First-principles data

Lithium substituting for zinc in CdZn<sub>3</sub>Se<sub>4</sub> (P-43m) was studied in r2SCAN with HSE06 band edges (remark: further charges may be stable), where its acceptor ionization energy (0/1−) equals 0.15 eV and its (0/1−) CTL below the CBM equals 1.95 eV.
As on S's site in Ga5As3S3 (Pmm2) (site 2h at 0.5 0.34 0.27) was studied in DD-RSH-CAM (remark: further charges may be stable), where its acceptor ionization energy (0/1−) equals 0.62 eV and its (0/1−) CTL below the CBM equals 1.36 eV.
The copper interstitial complexed with magnesium substituting for hafnium in monoclinic hafnium oxide (P2<sub>1</sub>/c) was studied in HSE, where its (2+/1+) CTL above the VBM equals 0.23 eV, its (2+/1+) CTL below the CBM equals 5.45 eV, its (1+/0) CTL above the VBM equals 1.13 eV, its donor ionization energy (1+/0) equals 4.56 eV, its acceptor ionization energy (0/1−) equals 3.14 eV and its (0/1−) CTL below the CBM equals 2.55 eV.
A dysprosium-on-silver antisite in Dy<sub>3</sub>AgGeS<sub>7</sub> (P6<sub>3</sub>) was studied in r2SCAN with HSE06 band edges (remark: further charges may be stable; 4f levels left out), where its (2+/0) CTL above the VBM equals 2.29 eV and its (2+/0) CTL below the CBM equals 0.63 eV.
Within DD-RSH-CAM, the hydrogen interstitial in Sr<sub>3</sub>WN<sub>4</sub> (Pmn2<sub>1</sub>) is found to have a (1+/1−) CTL above the VBM of 2.30 eV and a (1+/1−) CTL below the CBM of 1.51 eV.
Within r2SCAN+rVV10 with HSE06 band edges, a lanthanum self-interstitial in La<sub>3</sub>Cu<sub>3</sub>Bi<sub>4</sub> (I-43d) (remark: further charges may be stable) is found to have a (4+/3+) CTL above the VBM of 0.25 eV and a (4+/3+) CTL below the CBM of 0.28 eV.
Within DD-RSH-CAM, As on Se's site in K3NbSe4 (Pnma) (site 4c at 0.48 0.25 0.08) (remark: further charges may be stable) is found to have an acceptor ionization energy (0/1−) of 1.73 eV and a (0/1−) CTL below the CBM of 1.86 eV.
A mercury-on-aluminum antisite in defect chalcopyrite HgAl<sub>2</sub>Se<sub>4</sub> (site 2b, x/a = 0, y/b = 0, z/c = 0.5) was studied in r2SCAN with HSE06 band edges (remark: further charges may be stable), where its (3+/1+) CTL above the VBM equals 0.34 eV, its (3+/1+) CTL below the CBM equals 2.07 eV, its acceptor ionization energy (0/1−) equals 0.78 eV and its (0/1−) CTL below the CBM equals 1.63 eV.
O vacancy in La2MgPtO6 (P21/c) (site 4e at 0.34 0.21 0.04) was studied in DD-RSH-CAM (remark: further charges may be stable), where its (2+/1+) CTL above the VBM equals 0.89 eV, its (2+/1+) CTL below the CBM equals 4.15 eV, its (1+/0) CTL above the VBM equals 1.88 eV and its donor ionization energy (1+/0) equals 3.17 eV.
Within HSE, Bi on Al's site in amorphous HfAl2O5 (mean over sites) (remark: this method failed its lab check; a learned potential made the glass) is found to have a (2+/0) CTL above the VBM of 1.67 eV and a (2+/0) CTL below the CBM of 4.06 eV.
Within r2SCAN with HSE06 band edges, antimony substituting for tin in Mg<sub>2</sub>SnGeP<sub>4</sub> (I-4) is found to have a (1+/0) CTL above the VBM of 1.57 eV, a donor ionization energy (1+/0) of 0.70 eV, an acceptor ionization energy (0/1−) of 1.91 eV and a (0/1−) CTL below the CBM of 0.37 eV.
Cl on O's site in TeO2 (Fdd2) was studied in r2SCAN with HSE06 band edges, where its (1+/0) CTL above the VBM equals 2.84 eV, its donor ionization energy (1+/0) equals 1.56 eV, its acceptor ionization energy (0/1−) equals 2.99 eV and its (0/1−) CTL below the CBM equals 1.41 eV.
Within r2SCAN with HSE06 band edges, a sodium-on-tantalum antisite in NaTa<sub>3</sub>O<sub>8</sub> (Ibam) (8j site at (0.24, 0.26, 0)) is found to have a (1+/0) CTL above the VBM of 1.36 eV, a donor ionization energy (1+/0) of 2.88 eV, an acceptor ionization energy (0/1−) of 1.77 eV and a (0/1−) CTL below the CBM of 2.47 eV.
The hydrogen interstitial in Cu<sub>6</sub>SnWS<sub>8</sub> (F-43m) was studied in r2SCAN with HSE06 band edges, where its (1+/1−) CTL above the VBM equals 1.23 eV and its (1+/1−) CTL below the CBM equals 0.38 eV.
A vacant titanium site in ilmenite-type TiSnO<sub>3</sub> (R-3) was studied in HSE (remark: further charges may be stable), where its (3−/4−) CTL above the VBM equals 0.23 eV and its (3−/4−) CTL below the CBM equals 1.66 eV.
Within HSE, Cl on O's site next to S on O's site in beta-Ga2O3 (C2/m) (remark: Cl_O–S_O(+5) may not be converged) is found to have a (5+/3+) CTL above the VBM of 0.97 eV and a (5+/3+) CTL below the CBM of 3.22 eV.
Within r2SCAN with HSE06 band edges, a sulfur self-interstitial in zinc blende ZnS is found to have a (1+/0) CTL above the VBM of 0.65 eV, a donor ionization energy (1+/0) of 2.73 eV, a (0/2−) CTL above the VBM of 3.23 eV and a (0/2−) CTL below the CBM of 0.14 eV.
Within DD-RSH-CAM, the hydrogen interstitial in LaInS<sub>3</sub> (Pnma) is found to have a (1+/1−) CTL above the VBM of 1.81 eV and a (1+/1−) CTL below the CBM of 0.15 eV.
Within DD-RSH-CAM, a vacant oxygen site in Y<sub>3</sub>ONS<sub>2</sub> (C2/m) (remark: further charges may be stable) is found to have a (2+/1+) CTL above the VBM of 2.37 eV, a (2+/1+) CTL below the CBM of 1.44 eV, a (1+/0) CTL above the VBM of 3.14 eV and a donor ionization energy (1+/0) of 0.66 eV.
Within r2SCAN with HSE06 band edges, a vacant aluminum site in ScAlCO (P6<sub>3</sub>mc) (remark: further charges may be stable) is found to have a (3+/1−) CTL above the VBM of 0.97 eV, a (3+/1−) CTL below the CBM of 1.20 eV, a (2−/3−) CTL above the VBM of 1.51 eV and a (2−/3−) CTL below the CBM of 0.67 eV.
Nitrogen substituting for tellurium in Cu<sub>2</sub>HgGeTe<sub>2</sub>Se<sub>2</sub> (C2) was studied in HSE, where its acceptor ionization energy (0/1−) equals 0.06 eV and its (0/1−) CTL below the CBM equals 0.36 eV.
Within HSE, potassium substituting for barium in Ba(PF<sub>6</sub>)F (P-1) (remark: further charges may be stable) is found to have an acceptor ionization energy (0/1−) of 1.43 eV and a (0/1−) CTL below the CBM of 7.26 eV.
An oxygen self-interstitial in silver zinc phosphate (AgZnPO<sub>4</sub>) (P2<sub>1</sub>) was studied in HSE (remark: further charges may be stable), where its (1−/2−) CTL above the VBM equals 2.42 eV and its (1−/2−) CTL below the CBM equals 1.47 eV.
Within HSE, manganese substituting for tungsten in YWN<sub>3</sub> (P2<sub>1</sub>/m) is found to have a (1+/0) CTL above the VBM of 0.03 eV, a donor ionization energy (1+/0) of 2.36 eV, an acceptor ionization energy (0/1−) of 0.76 eV, a (0/1−) CTL below the CBM of 1.62 eV, a (1−/2−) CTL above the VBM of 1.31 eV and a (1−/2−) CTL below the CBM of 1.07 eV.